According to rigid-ion Morse (force field), CaO2Zn (space group #63) has a cell volume V (Z = 4) of 198.0 Å³.
According to HSE06, KFeF6 (space group R-3m) has a cell volume V (hexagonal axes, 24 atoms) of 358.1 Å³.
At the PET-MAD-S 1.6 (machine-learned potential) level, CdCu2Se2SiTe2 (space group #5) shows a unit cell volume of 401.7 Å³, a number of formula units Z of 2 and a volume per atom of 25.11 Å³.
At the HSE06 level, Y3SbO6 (space group Ibca) shows a volume of the conventional unit cell of 1204 Å³ and a number of formula units Z of 8.